Computed values

r2SCAN predicts that Sr2InAlO5 [I4/mmm] has a density of 4.94 g/cm³, an energy above competing phases of 107 meV/atom and a cohesive energy of 5.37 eV/atom. r2SCAN predicts that CuCo(PO4)2(010) [P21/m] (terminated by O over O and CuCoP2O4) has a surface energy of 0.50 J/m2.